{"compound": "Mn2W7", "space_group": "P-3m1", "method": "DFT-r2SCAN", "remark": "another spin order may be lower", "total spin moment [μB/formula unit]": 4.17}